DFT results

SnO2 in P6222 / PET-OMAD-S+D3(BJ) (machine-learned potential) / volume of the conventional unit cell 199.2 Å³ / number of formula units Z 3
ordered Na$_{0.5}$Li$_{1.5}$BF$_{5}$ in C2/m / r2SCAN / volume of the conventional unit cell (32 atoms) 340.3 Å³ / volume per atom 10.63 Å³
scandium gold selenide ScAuSe$_{2}$ in R-3m / PBEsol / volume of the conventional unit cell (hexagonal axes, Z = 3) 251.3 Å³
BiSCl in P3m1 / rev-vdW-DF2 / volume of the conventional unit cell (Z = 1) 84.02 Å³
GdIn13Se21 in P3 / r2SCAN+rVV10 / volume of the conventional unit cell 923.6 Å³ / number of formula units Z 1
zinc tin niobium oxide ZnSn$_{7}$Nb$_{8}$O$_{28}$ in C2 / r2SCANh / volume of the conventional unit cell 1261 Å³ / number of formula units Z 2
cobalt telluride CoTe in P6$_{3}$/mmc / LDA / volume of the conventional unit cell 67.10 Å³ / number of formula units Z 2
Ba3SrMn2O6 in Cc / PBE+U / volume of the conventional unit cell 861.1 Å³ / number of atoms in the cell 48 / volume per atom 17.94 Å³